Calculated properties

Formula  Space group  Theory  Result
KLi4Eu2P4  Immm  DFT (r2SCAN)  cell volume (22 atoms) 436.0 Å³
SnSe2  No. 14  HSE06+D3  cell volume 804.3 Å³; number of atoms in the cell 24
Ti3NbC4  No. 65  DFT (r2SCAN)  cell volume 166.9 Å³; number of atoms in the cell 16
Ge2Si5C  No. 38  r2SCAN+SOC  cell volume 290.6 Å³; number of atoms in the cell 16; volume per atom 18.16 Å³
KSr2Ta3O9  No. 194  DFT (r2SCAN)  cell volume (Z = 2) 402.9 Å³; volume per atom 13.43 Å³
3R-Ta2CS2  -  rVV10  cell volume (hexagonal axes) 245.1 Å³; number of formula units Z 3
Ti2CS  No. 194  DFT-LDA  cell volume 94.94 Å³; number of formula units Z 2
B2 RhAl  -  DFT (PBEsol)  cell volume (2 atoms) 26.27 Å³
BaMgAsH  No. 129  DFT (r2SCAN)  cell volume (8 atoms) 185.2 Å³
Ni4InSb  No. 216  DFT (r2SCAN)  cell volume (Z = 4) 330.7 Å³
Y6Ni2Cu  No. 71  DFT (r2SCAN)  cell volume (Z = 4) 871.9 Å³
Mg3ZnGa8Sn4N16  No. 119  r2SCANh  cell volume 794.9 Å³; number of formula units Z 2
Sr2ZnO2I2  No. 139  MACE-MPA-0+D3(BJ) (machine-learned potential)  cell volume (Z = 2) 320.4 Å³
Rh2RuAl4  No. 160  DFT (PBEsol)  cell volume (hexagonal axes) 301.0 Å³; number of formula units Z 3
Cu3NiTi8S16  No. 160  DFT (r2SCAN)  cell volume (hexagonal axes) 1479 Å³; number of atoms in the cell 84
Sc2CO  No. 166  DFT (PBEsol)  cell volume (hexagonal axes, 24 atoms) 317.8 Å³